Simulation summary

Crystal & Space group & Method & Remark & Energy of mixing from RhCoHgAl and RhCoHgGa in the F-43m structure [meV/atom] \\
\hline
Rh4Co4Hg4AlGa3 & P-43m & SOGGA & doubtful: it includes the strain energy of another functional's geometry & -0.993 \\